When ScMg12 (I4/mmm) is calculated with r2SCAN, the intraband plasma frequency is 4.46 eV, the root mean square (RMS) electron velocity on the Fermi surface is 6.66 ×10⁵ m/s, the figure of merit ρ0λ is 17.7 ×10⁻¹⁶ Ω m², the minimum unscreened plasma frequency is 4.11 eV, the max. plasma freq. is 5.08 eV and the resistivity scaling figure of merit ρλ for the best axis is 14.0 ×10⁻¹⁶ Ω m².
When Rb2TiBr4I2 (C2/m) is calculated with HSE06, the a-axis lattice constant is 13.58 Å, the b lattice parameter is 7.712 Å, the lattice parameter c is 7.761 Å, the theoretical density is 3.918 g/cm³, the nearest-neighbor distance averaged over all atoms is 2.832 Å and the conventional-cell β is 124.3 degrees.
We ran r2SCAN on lithium hexafluorogermanate (Li2GeF6) (P321) and found that its electron effective mass is 0.84 m0.
We ran r2SCAN+rVV10 with HSE06 band edges on an aluminum-site vacancy in ordered AlSb0.5As0.5 (P-4m2) (remark: further charges may be stable) and found that its number of unpaired electrons in the +1 charge state is 0.00, its number of unpaired electrons in the 0 charge state is 1, its number of unpaired electrons in the -1 charge state is 0.00 and its number of unpaired electrons in the -2 charge state is 1.
When ordered WTe0.5SeS0.5 (P3m1) is calculated with r2SCAN+rVV10, the bulk modulus is 52 GPa.
We ran r2SCAN on Zr5Bi (Cmmm) and found that its Zr 4d partial density of states at the Fermi level per eV per Zr atom is 1.03, its Bi 6s partial density of states at the Fermi level per eV per Bi atom is 0.025 and its Bi 6p partial density of states at the Fermi level per eV per Bi atom is 0.14.
We ran r2SCAN+rVV10 on Rb3PuSb2Te6 (C2/m) and found that its shortest Sb–Te distance is 3.09 Å, its shortest Pu–Te distance is 3.15 Å and its shortest Rb–Te distance is 3.60 Å.
When O vacancy in Cs3LiTi7O16 (P1) (site 1a at 0.15 0.44 0.23) is calculated with r2SCAN with HSE06 band edges (remark: further charges may be stable), the (2+/+) defect level above the top of the valence band is 3.54 eV and the (2+/+) defect level below the bottom of the conduction band is 1.02 eV.
When Mo3Cr4 (I4/mmm) is calculated with PET-OMat-S (machine-learned potential), the G_VRH is 97.45 GPa, the Hill Young's modulus EH is 256.1 GPa, the c11 is 405.7 GPa, the c12 is 129.6 GPa, the c13 is 146.1 GPa and the c33 is 412.4 GPa.
When Sc5Sn3 on a silicon(001) substrate is calculated with r2SCAN with HSE06 band edges (remark: this method failed its lab check), the n-SBH is 0.09 eV and the p-SBH is 1.03 eV.
We ran r2SCAN on WPt2 (Immm) (at 4 GPa) and found that its lowest ω_opt(Γ) (< 0 if imaginary) is 112.9 1/cm.
When n-type conduction in spinel zinc gallate (Fd-3m) is calculated with HSE06 with spin–orbit coupling, the thermopower at 900 K for a doping level of 1e+18 cm⁻³ is -472 uV/K, the thermopower at 900 K for a doping level of 1e+19 cm⁻³ is -278 uV/K and the thermopower at 900 K for a doping level of 1e+20 cm⁻³ is -110 uV/K.
We ran r2SCAN on Fe2MnGa (Immm) and found that its electronic density of states at the Fermi level N(EF) is 0.60 per eV per atom.
When n-type conduction in Rb2AgTaS4 (Fddd) is calculated with r2SCAN with spin–orbit coupling, the thermopower at 600 K for a doping level of 1e+18 cm⁻³ is -755 uV/K, the thermopower at 600 K for a doping level of 1e+19 cm⁻³ is -557 uV/K, the thermopower at 600 K for a doping level of 1e+20 cm⁻³ is -358 uV/K and the thermopower at 600 K for a doping level of 1e+21 cm⁻³ is -160 uV/K.
When a (010)-oriented V2IrTe6 surface (C2/m) (t_film = 7.9 Å) is calculated with PBEsol, the E_surf is 0.9 J/m^2.
When KHC3O2 (P21/c) is calculated with r2SCAN, the energy above the convex hull is 223 meV atom⁻¹, the crystal binding energy relative to isolated atoms is 5.36 eV atom⁻¹ and the theoretical density is 2.01 g/cm³.